- Al1 In2 N3 in Cmc2_1: G0W0 from r2SCAN electrons' onset of fast impact ionisation by G0W0 9.3 eV, computed band gap by G0W0, as the ionisation rates use it 2.25 eV, holes' onset of fast impact ionisation by G0W0 5.4 eV, lifetime of electrons 15 eV above the conduction bottom by G0W0 1.19 fs